Calculated properties

Co2PdTe3 (cobalt palladium telluride) in P21/m by r2SCAN+rVV10 -> E_above_hull 133 meV per atom, cohesive energy of the solid 3.75 eV per atom, electronic DOS g(E_F) 0.52 per eV per atom, Sommerfeld constant without mass enhancement 7.32 mJ/(mol K²), density ρ 7.48 g/cm^3, energy of formation including the spin-orbit interaction -0.086 eV per atom
La3Zn2In3 intermetallic in Immm by r²SCAN -> E_above_hull 80 meV per atom, cohesive energy of the solid 3.28 eV per atom, electronic DOS g(E_F) 0.47 per eV per atom, Sommerfeld constant without mass enhancement 8.88 mJ/(mol K²), density ρ 7.04 g/cm^3
NbW4Mo intermetallic in C2/m by r²SCAN -> E_above_hull 7 meV per atom, cohesive energy of the solid 7.38 eV per atom, electronic DOS g(E_F) 0.37 per eV per atom, Sommerfeld constant without mass enhancement 5.22 mJ/(mol K²), density ρ 15.84 g/cm^3, energy of formation including the spin-orbit interaction -0.044 eV per atom
Tl3MnNp2Te6 (thallium manganese neptunium telluride) in C2/m by r2SCAN+rVV10 -> E_above_hull 35 meV per atom, cohesive energy of the solid 3.74 eV per atom, electronic DOS g(E_F) 0.33 per eV per atom, Sommerfeld constant without mass enhancement 9.4 mJ/(mol K²), density ρ 7.88 g/cm^3, energy of formation including the spin-orbit interaction -0.734 eV per atom
SrMgPd4Sb2 (strontium magnesium palladium antimonide) in R-3m by r²SCAN -> E_above_hull 75 meV per atom, cohesive energy of the solid 3.82 eV per atom, electronic DOS g(E_F) 0.39 per eV per atom, Sommerfeld constant without mass enhancement 7.44 mJ/(mol K²), density ρ 7.98 g/cm^3, energy of formation including the spin-orbit interaction -0.686 eV per atom
CmPt2 in Fd-3m by r²SCAN -> E_above_hull 0.0 meV per atom, cohesive energy of the solid 6.17 eV per atom, electronic DOS g(E_F) 0.37 per eV per atom, Sommerfeld constant without mass enhancement 1.06 ×10⁻⁴ k_B/K per atom, density ρ 18.5 g/cm^3, total magnetic moment 0.00 μB per formula unit
RhAgZn2 in P4/mmm by r²SCAN -> E_above_hull 36 meV per atom, cohesive energy of the solid 3.10 eV per atom, electronic DOS g(E_F) 0.25 per eV per atom, Sommerfeld constant without mass enhancement 2.40 mJ/(mol K²), density ρ 9.85 g/cm^3
AuInSn intermetallic in Pnma by r²SCAN -> E_above_hull 17 meV per atom, cohesive energy of the solid 3.21 eV per atom, electronic DOS g(E_F) 0.30 per eV per atom, Sommerfeld constant without mass enhancement 2.13 mJ/(mol K²), density ρ 9.78 g/cm^3, energy of formation including the spin-orbit interaction -0.202 eV per atom